DFT results

Formula, Symmetry, Case, Functional, Result
orthorhombic PdSe2 (palladium diselenide), "Pnnm, No. 58", on the lattice of NiSe2, DFT (PBEsol), mean density of states in a window of roughly ±0.2 eV centred on EF 0.554 states/eV per atom
monoclinic Na2Si7As6, "C2/m, No. 12", -, hybrid DFT (HSE06), calculated energy band gap 1.3 eV
orthorhombic InYTe2, "Pmmn, No. 59", -, r2SCAN+rVV10, EFG Vzz (Y) 5.73 ×10²¹ V/m²; (Vxx − Vyy)/Vzz at the Y site 0.11; EFG Vzz (In) -7.52 ×10²¹ V/m²; (Vxx − Vyy)/Vzz at the In site 0.20; magnitude of the In quadrupole coupling constant 140 MHz; highest nuclear quadrupole resonance frequency of indium 23.3 MHz
orthorhombic ZrTe5(021)/orthorhombic Ge2ON2(100), -, -, r2SCAN+rVV10, shortest interfacial contact distance 2.09 Å; interface dipole (ID) -3.29 eV
orthorhombic Ir5Ca2Si4, "Fmmm, No. 69", -, DFT (r2SCAN), 44 component of the elastic stiffness tensor in Voigt notation 70.9 GPa; 55 component of the elastic stiffness tensor in Voigt notation 95.6 GPa
tetragonal Ca2Sr2P2S, "I4/mmm, No. 139", -, hybrid DFT (HSE06), mean atomic volume 29 Å^3/atom
monoclinic RuAg2O2F4(110) surface, "C2/m, No. 12", "F termination above Ag, from the bulk band edges", hybrid DFT (HSE06), E_vac − E_CBM 5.5 eV
orthorhombic BiMgCa2Sb, "Cmc21, No. 36", -, r2SCAN+rVV10, shear modulus G 24.5 GPa; modulus of elasticity 60.1 GPa; lateral contraction ratio ν 0.23; D_calc 4.81 g/cm3; K 33.7 GPa; Ranganathan–Ostoja-Starzewski anisotropy index 0.81
hexagonal YGa2(0001)/cubic TiN(100), -, -, r2SCAN+rVV10, interface separation energy 1.81 J m-2; shortest interfacial contact distance 2.39 Å; Φ(YGa2) − Φ(TiN) 0.964 eV
ThHTeBr, R3m, -, r2SCAN+rVV10 shifted to the HSE06 gap, direct-transition absorption onset at α = 1 × 10⁴ cm⁻¹ 2.80 eV; calculated absorption threshold measured from the band-gap energy 0.22 eV; direct-transition absorption onset at α = 10 × 10⁴ cm⁻¹ 2.82 eV; direct absorption coefficient at 589 nm 0.00 per μm; η_max of an ideal 0.5 μm thick solar cell (direct transitions only) 6.5 %
monoclinic Bi2(SeO3)3 (bismuth selenite), "P21/c, No. 14", "vacancy on the Bi sublattice (V_Bi), site 4e at 0.33 0.13 0.69, in the growth that favours it most", r2SCAN with HSE06 band edges, formation energy in the +2 charge state with the Fermi level at the valence band maximum 2.86 eV; formation energy in the -3 charge state with the Fermi level at the valence band maximum 8.29 eV
orthorhombic PtLaGe2(001) surface, "Cmcm, No. 63", 4.4 Å film, r2SCAN+SOC, E_vac − EF 4.0 eV